Cs3NiO2(O2) (space group P-1, triclinic) by r2SCAN+U => cell volume V (Z = 2) 360.2 Å³, volume per atom 22.51 Å³
Ag3Zn2 (space group C2/m, monoclinic) by SG4 => cell volume V (10 atoms) 155.0 Å³, volume per atom 15.50 Å³
NbAlN2 (space group I4_1/amd, tetragonal) by PET-OMat-S (machine-learned potential) => cell volume V 158.8 Å³, number of formula units Z 4, volume per atom 9.926 Å³
tetragonal silicon(IV) sulfide (space group I-42d, tetragonal) by DFT-LDA => cell volume V 249.0 Å³, number of formula units Z 4, volume per atom 20.75 Å³
Sc3SbSeTe5 (space group Cm) by DFT (PBE) => cell volume V 628.6 Å³, number of formula units Z 2, volume per atom 31.43 Å³
PdS2Cl6 (space group P-1, triclinic) by r2SCAN+D3(BJ) => cell volume V (Z = 1) 227.4 Å³, volume per atom 25.26 Å³
Ca2Mg2AsSe2Cl (space group Imm2, orthorhombic) by PBEsol+D3 => cell volume V (Z = 2) 363.6 Å³
TlCdI2Cl (space group Pmc2_1, orthorhombic) by r2SCAN+rVV10 => cell volume V (10 atoms) 360.3 Å³
Fr4ZnP2 (space group R-3m, rhombohedral) by r2SCAN meta-GGA => cell volume V (hexagonal axes) 953.2 Å³, number of atoms in the cell 21
Co3AgCu2 (space group Pm, monoclinic) by MACE-MPA-0 (machine-learned potential) => cell volume V (Z = 1) 75.20 Å³
γ2-Mn5Al8 (space group R3m, rhombohedral) by r2SCAN meta-GGA => cell volume V (hexagonal axes) 1114 Å³, number of atoms in the cell 78
Si2Te3S (space group C2) by PET-OMAD-S (machine-learned potential) (remark: doubtful: it relaxed to a cell whose proportions differ from the given one's by over 8%) => cell volume V (12 atoms) 351.2 Å³
Ba3SnS (space group Pnma, orthorhombic) by r2SCAN+rVV10 => cell volume V 772.4 Å³, number of formula units Z 4
V2AgGa (space group P21/m) by MACE-MPA-0 (machine-learned potential) => cell volume V 120.0 Å³, number of atoms in the cell 8
RaPo3 (space group P4/mbm) by DFT (PBEsol) => cell volume V 301.4 Å³, number of atoms in the cell 8
Mo3Cu2Al3 (space group P3m1) by PET-OMat-S (machine-learned potential) => cell volume V (Z = 1) 124.6 Å³, volume per atom 15.57 Å³
zinc germanium dinitride (space group P3m1, trigonal) by DFT (PBE) => cell volume V (4 atoms) 47.93 Å³
Ca3Tl5 (space group Cmcm, orthorhombic) by r2SCAN+rVV10 => cell volume V (Z = 4) 892.5 Å³
YLuV2O8 (space group I-4, tetragonal) by AM05 => cell volume V (24 atoms) 276.8 Å³
WRu3Si2 (space group P4/mmm, tetragonal) by TPSS => cell volume V (Z = 1) 79.09 Å³
nickel monoxide (space group R-3m, rhombohedral) by DFT (PBEsol) => cell volume V (hexagonal axes) 52.46 Å³, number of atoms in the cell 6, volume per atom 8.743 Å³
Zr2Ti3In3 (space group Immm, orthorhombic) by r2SCAN meta-GGA => cell volume V (Z = 2) 325.9 Å³
ZrTaNbB4 (space group Imm2) by DFT (PBE) => cell volume V (Z = 2) 152.7 Å³
PdNiCuSi (space group I-4m2, tetragonal) by MACE-MPA-0 (machine-learned potential) => cell volume V 98.68 Å³, number of atoms in the cell 8
Cu10ZnFe4Sn5S20 (space group I-42m, tetragonal) by r2SCAN meta-GGA => cell volume V (Z = 2) 1578 Å³
1T-tin(IV) selenide by PBE+D3(BJ) => cell volume V (3 atoms) 76.70 Å³
ordered BiAsSe2Te0.75S0.25 (space group Pm, monoclinic) by MACE-MPA-0+D3(BJ) (machine-learned potential) => cell volume V 533.3 Å³, number of atoms in the cell 20
Rb2TiCl2I4 (space group C2/m) by DFT (PBEsol) => cell volume V (18 atoms) 626.0 Å³, volume per atom 34.78 Å³
PbTi2SnO6 (space group R32, rhombohedral) by DFT (PBE) => cell volume V (hexagonal axes, Z = 3) 371.2 Å³
Nd(OH)2F (space group P2_1/m, monoclinic) by r2SCAN+rVV10 => cell volume V 126.5 Å³, number of formula units Z 2
Sc5PdAl4 (space group P4/mmm, tetragonal) by PET-OMat-S (machine-learned potential) => cell volume V (10 atoms) 191.1 Å³, volume per atom 19.11 Å³
MgRh5 (space group R32) by DFT (PBEsol) => cell volume V (hexagonal axes) 248.8 Å³, number of formula units Z 3